DFT results

crystal; symmetry; method; result
Cu2MgSiSeSTe2; Cm; MACE-MPA-0 (machine-learned potential); unit cell volume (Z = 2) 390.7 Å³
Ca4Hf3Ta2N10; C2/m; r²SCAN; unit cell volume (Z = 2) 499.7 Å³
Ba2SrAu2Al2O5; I2_12_12_1; r²SCAN; "volume of the conventional unit cell (Z = 4) 914.4 Å³; volume per atom 19.05 Å³"
Pt2Ga2Te5; P-3m1; r2SCAN+rVV10; cell volume (18 atoms) 468.0 Å³